Formula  Space group  Theory  Result
NiGeSe  P2₁/c  DFT (r2SCAN)  interband ε2 (3 eV) 19; interband ε2 (5 eV) 8.2
Mn₂Fe₃  P4/mmm  DFT (r2SCAN)  interband ε2 (3 eV) 13; interband ε2 (5 eV) 6.7
AuSbO₃  C2/m  DFT (r2SCAN)  interband ε2 (0.5 eV) 0.46; interband ε2 (0.75 eV) 0.22; interband ε2 (1 eV) 0.15; interband ε2 (1.25 eV) 0.12; interband ε2 (1.5 eV) 0.10; interband ε2 (2 eV) 0.12
Hf3Zn2Ga4  C2/m  DFT (r2SCAN)  interband ε2 (0.5 eV) 71; interband ε2 (0.75 eV) 31; interband ε2 (1 eV) 23; interband ε2 (1.25 eV) 23; interband ε2 (1.5 eV) 22; interband ε2 (2 eV) 20
Sr₂Pt₃InAl₄  P4̄m2  DFT (r2SCAN)  interband ε2 (0.5 eV) 58; interband ε2 (0.75 eV) 41; interband ε2 (1 eV) 34; interband ε2 (1.25 eV) 25; interband ε2 (1.5 eV) 20; interband ε2 (2 eV) 15
La₂PdAg₂  Amm2  DFT (r2SCAN)  interband ε2 (3 eV) 11; interband ε2 (5 eV) 5.8
Cu₂Au₅Zn₂  C2/m  DFT (r2SCAN)  interband ε2 (0.5 eV) 89; interband ε2 (0.75 eV) 73; interband ε2 (1 eV) 46; interband ε2 (1.25 eV) 24; interband ε2 (1.5 eV) 17; interband ε2 (2 eV) 8.2
Ca2Cu2SbP  P-6m2  DFT (r2SCAN)  interband ε2 (3 eV) 15; interband ε2 (5 eV) 7.0
Sc₆PtAg₅  Immm  DFT (r2SCAN)  interband ε2 (0.5 eV) 81; interband ε2 (0.75 eV) 25; interband ε2 (1 eV) 13; interband ε2 (1.25 eV) 8.5; interband ε2 (1.5 eV) 8.4; interband ε2 (2 eV) 6.3
Pd₆GeBi₂  Immm  DFT (r2SCAN)  interband ε2 (3 eV) 11; interband ε2 (5 eV) 5.9
LaAgAsO  P4/nmm  DFT (r2SCAN)  interband ε2 (3 eV) 5.8; interband ε2 (5 eV) 6.1
Pd₅AuIn₆  Cmmm  DFT (r2SCAN)  interband ε2 (0.5 eV) 35; interband ε2 (0.75 eV) 13; interband ε2 (1 eV) 8.3; interband ε2 (1.25 eV) 7.9; interband ε2 (1.5 eV) 8.7; interband ε2 (2 eV) 12